Computed values

Calculations on Al5InP3As3 [#8] with PET-OMat-S (machine-learned potential) yield a unit cell volume (24 atoms) of 552.9 Å³ and a volume per atom of 23.04 Å³. With SevenNet-l3i5 (machine-learned potential), we obtain for Ba2SrZr3O9 [#25] a unit cell volume (15 atoms) of 228.4 Å³. Calculations on CsIr4Al3Ge [#129] with r2SCAN+rVV10 yield a unit cell volume (Z = 6) of 960.7 Å³. Calculations on Ba2CaWO6 [Fm-3m] with HSE06 yield a unit cell volume (40 atoms) of 592.0 Å³. Calculations on FeZrF7 [#2] with r2SCAN+U+rVV10 yield a unit cell volume (Z = 2) of 222.3 Å³ and a volume per atom of 12.35 Å³. Calculations on NbMoCo2Si2 [Pmn21] with GGA-PBE yield a unit cell volume of 155.9 Å³ and a number of atoms in the cell of 12. Calculations on NaAuTe [#62] with r2SCAN+rVV10 yield a unit cell volume (Z = 4) of 329.0 Å³. Calculations on Mo4Al [#87] with PET-OMat-S (machine-learned potential) yield a unit cell volume (10 atoms) of 155.8 Å³ and a volume per atom of 15.58 Å³. Calculations on BaCuInSn2 [Imm2] with optB88-vdW yield a unit cell volume of 271.9 Å³ and a number of atoms in the cell of 10. Calculations on ZrNiPdAl5 [I4mm] with r²SCAN yield a unit cell volume (16 atoms) of 242.4 Å³. Calculations on Al4PAs3 [R3m] with PET-OMat-S+D3(BJ) (machine-learned potential) yield a unit cell volume (hexagonal axes) of 530.6 Å³, a number of formula units Z of 3 and a volume per atom of 22.11 Å³. With SevenNet-0 (machine-learned potential), we obtain for PrYO2F2 [R3m] a unit cell volume (hexagonal axes, Z = 3) of 262.6 Å³ and a volume per atom of 14.59 Å³. Calculations on Nd2InTl [#123] with GGA-PBEsol yield a unit cell volume (Z = 1) of 112.8 Å³. With MACE-MPA-0+D3(BJ) (machine-learned potential), we obtain for CdHgS2 [#46] a unit cell volume of 822.7 Å³ and a number of atoms in the cell of 32. With WC, we obtain for NbAuAl [#194] a unit cell volume (6 atoms) of 98.97 Å³. Calculations on YScInN3 [P-3m1] with GGA-PBE yield a unit cell volume of 157.2 Å³ and a number of atoms in the cell of 12. With GGA-PBEsol, we obtain for Cd2AuZn3 [R-3m] a unit cell volume (hexagonal axes) of 302.0 Å³ and a number of atoms in the cell of 18. Calculations on BaAu3 [P6/mmm] with r²SCAN yield a unit cell volume (4 atoms) of 112.6 Å³. With GGA-PBE, we obtain for CsCuHfTe3 [#63] a unit cell volume of 795.8 Å³ and a number of atoms in the cell of 24. With GGA-PBEsol, we obtain for CaMg2Sb2 [#164] a unit cell volume of 138.8 Å³ and a number of formula units Z of 1. Calculations on Hf4Ir4Bi3Sb [#215] with r2SCANh yield a unit cell volume of 257.5 Å³, a number of atoms in the cell of 12 and a volume per atom of 21.46 Å³. With GGA-PBE, we obtain for Li3Hg [#225] a unit cell volume (16 atoms) of 280.0 Å³ and a volume per atom of 17.50 Å³. Calculations on Eu3Zn6Ge2 [#229] with PBE+U yield a unit cell volume of 941.6 Å³ and a number of atoms in the cell of 44. With PET-MAD-S 1.6 (machine-learned potential), we obtain for InScO3 [#161] a unit cell volume (hexagonal axes, 30 atoms) of 366.6 Å³.